Calculated properties

crystal; symmetry; functional; result; lab value
La₈Ir₅Cu; #82; r2SCAN meta-GGA; "rigidity modulus 16.8 GPa; tensile modulus 46.5 GPa; negative ratio of transverse to axial strain 0.38; crystallographic density D_x 9.64 g/cm³; bulk modulus −V(∂P/∂V) 65.4 GPa; elastic anisotropy index Aᵁ 1.3"; -
YCoAl2; Cmcm; r2SCAN meta-GGA; "rigidity modulus 51.7 GPa; tensile modulus 131 GPa; negative ratio of transverse to axial strain 0.27; crystallographic density D_x 4.75 g/cm³; bulk modulus −V(∂P/∂V) 92.8 GPa; elastic anisotropy index Aᵁ 0.80"; -
Ba₂Ta₆Nb₉O₃₂; #148; r2SCAN meta-GGA; "rigidity modulus 74 GPa; tensile modulus 190 GPa"; -
ErCo₄B₄; #137; r2SCAN meta-GGA; "rigidity modulus 118 GPa; tensile modulus 304 GPa; negative ratio of transverse to axial strain 0.29; crystallographic density D_x 8.68 g/cm³; bulk modulus −V(∂P/∂V) 240 GPa; elastic anisotropy index Aᵁ 0.77"; -
Tl₂Si₂O₅; #225; r2SCAN meta-GGA; "rigidity modulus 12 GPa; tensile modulus 31 GPa"; -
tachyhydrite (CaMg₂Cl₆·12H₂O); -; r²SCAN+rVV10; "rigidity modulus 3.6 GPa; tensile modulus 10.0 GPa; negative ratio of transverse to axial strain 0.40; crystallographic density D_x 1.74 g/cm³; bulk modulus −V(∂P/∂V) 14.4 GPa; elastic anisotropy index Aᵁ 4.2"; density = 1.66 g/cm³ (tachyhydrite)
BC₃N; #160; r2SCAN meta-GGA; "rigidity modulus 476 GPa; tensile modulus 1036 GPa"; -
Ba₃NiNb₂O₉; #164; r²SCAN+U; "rigidity modulus 84.2 GPa; tensile modulus 213 GPa; negative ratio of transverse to axial strain 0.26; crystallographic density D_x 6.51 g/cm³; bulk modulus −V(∂P/∂V) 150 GPa; elastic anisotropy index Aᵁ 0.13"; density = 6.554 g/cm³ (1:2 ordered hexagonal perovskite, theoretical density from lattice parameters)